DFT results

YNiIn (space group P-62m), (11-21) surface, ending in NiIn over Y by r2SCAN meta-GGA → electron work function 4.03 eV
(110) cubic MnGa₄ surface (space group #229), terminated by half a layer of Ga over MnGa₂ by r2SCAN meta-GGA → electron work function 3.90 eV
(101̄3) hexagonal CsK₃ surface (space group #194) by r2SCAN+rVV10 → electron work function 2.27 eV
(100) orthorhombic LaSiAs₃ surface (space group #33), terminated by 2 As over Si by r2SCAN meta-GGA → electron work function 4.24 eV
(021̄) triclinic CuS₂Br₆ surface (space group #2) by r2SCAN+rVV10 → electron work function 5.53 eV
(101̄0) trigonal Ca₉Bi₃N₂ surface (space group #164), terminated by CaBi over 2 Ca by r2SCAN+rVV10 → electron work function 3.11 eV
(100) tetragonal BaCoNiP₂ surface (space group #119), d_slab = 7.6 Å by r2SCAN meta-GGA → electron work function 3.61 eV
TaPt₂, (001) film, ~8 Å thick ({11-20} of the parent hexagonal lattice), outermost Ta replaced by V by PBEsol+D3(BJ)-ATM → electron work function 4.48 eV
(101̄0) hexagonal CaNi₂Ga surface (space group #194), d_slab = 10.6 Å by r2SCAN meta-GGA → electron work function 3.43 eV
(110) tetragonal Sc₄CoCu₃ surface (space group #123), d_slab = 11.2 Å by r2SCAN meta-GGA (remark: doubtful) → electron work function 3.65 eV
(112̄1) hexagonal SmAgSi surface (space group #189), terminated by 2 Si over 2 Sm by r2SCAN meta-GGA → electron work function 3.81 eV
(116) tetragonal Ni₃Pt₄Ga surface (space group #139) by r2SCAN meta-GGA → electron work function 4.79 eV